Simulation summary

crystal & symmetry & case & theory & remark & result & measured \\
\hline
Bi4Se2S & R-3m & at 4.5 GPa & r2SCAN+D3(BJ) & - & lattice constant a 4.158 Å; lattice constant c 38.23 Å; density 8.930 g/cm³; mean distance to the nearest neighbour 2.890 Å; shortest distance from Bi to its first shell of neighbours 2.843 Å; longest distance from Bi to its first shell of neighbours 2.967 Å & Bi4Se2S (laitakarite, R-3m) at ambient pressure: a = 4.225, c = 39.93 Å, density 8.12 g/cm³ \\
TiNbPd₄ & #47 & - & r²SCAN & - & computed band gap 0.0 eV & - \\
HfTa₂W₃ & #164 & - & GGA-PBEsol & - & elastic constant C33 328.5 GPa; elastic constant C44 73.65 GPa; Drude plasma energy (mean over directions) 6.478 eV; Drude plasma energy (in the basal plane) 6.630 eV; Drude plasma energy (along c) 6.163 eV; resistivity times mean free path, ρλ (mean over directions) 6.679 10⁻¹⁶ Ω m² & - \\
MgRhCu₂ & #119 & at the lattice parameters of MgAgCu₂ & PBEsol+DMFT & - & largest lasting moment of a d shell in the paramagnet 0.106 μB; largest instantaneous moment of a d shell 1.041 μB; mass enhancement of the quasiparticles 1.139 & - \\
CdZn3Se4 & I-42m & - & G0W0 from r2SCAN (with r2SCAN's spin-orbit coupling added) & - & computed least direct gap by G0W0 with spin-orbit coupling 2.29 eV; computed excess of the least direct gap over the band gap by G0W0 with spin-orbit coupling 0.00 eV & - \\
MgRh₄Zn₂Si & #123 & - & r²SCAN & - & superconducting temperature at other mu star (0.10) 0.00 K; superconducting temperature at other mu star (0.16) 0.00 K & - \\
BaLaPd₂In₄ & #38 & - & r²SCAN & - & shear modulus 19.5 GPa; Young's modulus 52.3 GPa; Poisson ratio 0.34; density 7.79 g/cm³; hydrostatic bulk modulus 48.4 GPa; universal anisotropy index 2.0 & - \\
InTi₅Se₂S₆ & #12 & - & r²SCAN & - & states at the Fermi level 0.37 per eV per atom & - \\
V₄As₃ & #12 & - & r²SCAN & - & mean Bader charge (V) 0.99 e; mean Bader charge (As) -1.32 e & - \\
AcNpO₅ & #71 & - & r²SCAN & - & electrons per atom (filled shells, Ac 6d) 0.9; band centre from the valence band top (filled shells, Ac 6d) -2.60 eV; electrons per atom (filled shells, Ac 5f) 0.4; band centre from the valence band top (filled shells, Ac 5f) -1.99 eV; electrons per atom (filled shells, Np 6d) 1.7; band centre from the valence band top (filled shells, Np 6d) -3.33 eV & - \\
Sr₃Mn₄Ge₄ & #217 & - & r²SCAN & - & states at the Fermi level per eV per atom of its element (Sr 4d) 0.074; states at the Fermi level per eV per atom of its element (Mn 3d) 0.16; states at the Fermi level per eV per atom of its element (Ge 4s) 0.009; states at the Fermi level per eV per atom of its element (Ge 4p) 0.16 & - \\
MgBeSe₂ & #8 & - & r²SCAN & signs depend on the cell's orientation & Pockels coefficient (r42) -0.69 pm/V; Pockels coefficient (r23) -0.55 pm/V; Pockels coefficient (r11) 0.30 pm/V; Pockels coefficient (r62) -0.27 pm/V; Pockels coefficient (r33) -0.23 pm/V; Pockels coefficient (r13) -0.09 pm/V & - \\
tin diselenide & #115 & - & HSE06+D3(BJ) & - & computed band gap 1.4 eV & SnSe2 (CdI2 type (C6), P-3m1): band gap 1.0 eV (indirect) \\
BiSbTe₃ & #10 & - & r2SCAN+rVV10 & - & formation energy -0.2 eV per atom & - \\
SiAsH & #156 & - & r2SCAN+D3(BJ) & - & volume 19 Å³ per atom & - \\
interface between nickel monoaluminide (110) and Zr-terminated 211 MAX-type zirconium tin carbide (0001) & - & - & r2SCAN+rVV10 & - & work of separation 3.81 J/m²; work of adhesion (at most twice the metal's surface energy) 3.81 J/m²; contact angle 25 degrees; spacing 2.40 Å & - \\